Calculated properties

Task: estimate the MACE-MPA-0 (machine-learned potential) result for YSc₂In₂N₅ [C2/m].
Answer: unit cell volume (20 atoms) 254.2 Å³ and volume per atom 12.71 Å³